[optB88-vdW] C16H22Br6F2N2Sn [P-1] (remark: doubtful: the cell isn't fully relaxed): volume of the conventional unit cell (Z = 1) = 604.9 Å³
[LDA] Rh2O3(II)-type diindium trioxide: volume of the conventional unit cell = 243.5 Å³, number of formula units Z = 4
[r2SCAN+rVV10] cesium copper vanadium sulfide Cs₂CuVS₄ [#70]: volume of the conventional unit cell = 1828 Å³, number of formula units Z = 8
[PBE] Fe₆SnGe₂Si₃ [#156]: volume of the conventional unit cell = 168.6 Å³, number of atoms in the cell = 12, volume per atom = 14.05 Å³
[r2SCAN] Ag₂HgSnTe₂S₂ [#5]: volume of the conventional unit cell = 461.3 Å³, number of formula units Z = 2
[mBEEF] Mg₂Y₃Ga intermetallic [#164]: volume of the conventional unit cell = 155.5 Å³, number of atoms in the cell = 6
[r2SCAN] CsSnClBr₂ [#123]: volume of the conventional unit cell = 189.9 Å³, number of formula units Z = 1
[PET-OMAD-S (machine-learned potential)] Ti₃Nb₃Ge₂Si [#189]: volume of the conventional unit cell = 143.6 Å³, number of atoms in the cell = 9, volume per atom = 15.96 Å³
[PBEsol] H₄Pb₂CuO₄Cl₂ [#99]: volume of the conventional unit cell (13 atoms) = 185.3 Å³, volume per atom = 14.25 Å³
[HSE06] lithium cadmium iridium hydride LiCdIrH₆ [#216]: volume of the conventional unit cell = 311.8 Å³, number of atoms in the cell = 36, volume per atom = 8.660 Å³
[PET-OMat-S+D3(BJ) (machine-learned potential)] In2B3N4P [Imm2]: volume of the conventional unit cell (Z = 2) = 207.4 Å³
[r2SCAN+rVV10] lanthanum oxyselenide (La₂O₂Se) [#164]: volume of the conventional unit cell (Z = 1) = 102.9 Å³
[r2SCAN+rVV10] radium tin bromide RaSn₃Br₈ [#166]: volume of the conventional unit cell (hexagonal axes, 36 atoms) = 1280 Å³
[PBEsol] Cd₄ZnSe₂Te₃ [#160]: volume of the conventional unit cell (hexagonal axes) = 912.3 Å³, number of formula units Z = 3
[PBE] Sr2MnReSb4 [I-4m2]: volume of the conventional unit cell (Z = 2) = 430.4 Å³
[r2SCAN+U+rVV10] nickel(IV) oxide (NiO₂) [#60]: volume of the conventional unit cell (12 atoms) = 105.4 Å³